DFT results

## a-In32.6Zn9.2O58.2
r2SCAN+rVV10 results
remark: a learned potential made the glass; this method failed its lab check; its conductivities tend to be low
κ_AF at 300 K: 0.802 W/(m K)
thermal diffusivity (300 K): 0.316 mm²/s

## Rb2Ce2TiS6 (space group #12)
HSE06 results
calculated minimum direct band gap: 2.10 eV

## amorphous Ta59Sc23Ti13La5 oxide
r2SCAN+rVV10 results
remark: a learned potential made the glass
mass density: 6.661 g cm⁻³
elastic modulus: 105.264 GPa
average cation coordination number: 5.838
mean bond distance: 2.031 Å
ΔE_f: -3.255 eV/atom

## amorphous arsenic-tellurium-selenium (29 at.% As, 56 at.% Te and 15 at.% Se)
r2SCAN+rVV10 results
remark: a learned potential made the glass
mass density: 5.28 g cm⁻³

## NaTbIn2Cl6 (space group P21/c)
r2SCAN+rVV10 results
average volume of sodium atoms by Bader partitioning: 8.9 Å³
average volume of terbium atoms by Bader partitioning: 15.3 Å³
average volume of indium atoms by Bader partitioning: 30.3 Å³
average volume of chlorine atoms by Bader partitioning: 32.4 Å³

## Ba3ZnTaNbO9 (space group P3m1), on the lattice of Sr3ZnTaNbO9
evGW0@r2SCAN results
calculated minimum direct band gap: 5.342 eV

## ScSn (space group #63)
PBEsol results
frequency of the lowest Γ-point optical mode (negative values denote imaginary frequencies): 70.77 cm⁻¹

## Zn3GaAlSe6 (space group #146), Ni dopant on a Zn site
r2SCAN with HSE06 band edges results
zero-phonon energy for hole capture at a centre of charge -1: 1.83 eV
reorganisation energy λ for hole capture by a centre of charge -1: 0.23 eV
mean phonon energy ħω for hole capture at q = -1: 24 meV
lower-bound Huang-Rhys factor for capture of a hole by the defect with charge -1: 9.4
classical hole capture barrier from the configuration coordinate diagram (initial charge -1): 2.81 eV
free-to-bound emission peak (radiative hole capture, initial q = -1): 1.60 eV

## CaPtO3(110) grown on Gd2O3(110)
r2SCAN+rVV10 results
work of separation: 2.72 J/m^2
closest atomic contact across the interface: 2.02 Å
interface dipole Δ: 1.38 eV

## CsCuO (space group #63), electrons in the conduction band
HSE06 + SOC results
thermopower at 900 K for a doping level of 1e+18 cm⁻³: -692 uV/K
thermopower at 900 K for a doping level of 1e+19 cm⁻³: -493 uV/K
thermopower at 900 K for a doping level of 1e+20 cm⁻³: -297 uV/K
thermopower at 900 K for a doping level of 1e+21 cm⁻³: -116 uV/K

## TaCr (space group Pm-3m)
LDA results
incompressibility: 251 GPa

## Chevrel phase LuMo6S8
r²SCAN results
number of 5d electrons per lutetium atom in filled states: 1.7
number of 4f electrons per lutetium atom in filled states: 14
centroid of the occupied Lu 4f PDOS (E_F = 0): -5.93 eV
number of 4d electrons per molybdenum atom in filled states: 5.2
centroid of the occupied Mo 4d PDOS (E_F = 0): -2.65 eV
number of 3p electrons per sulfur atom in filled states: 4.5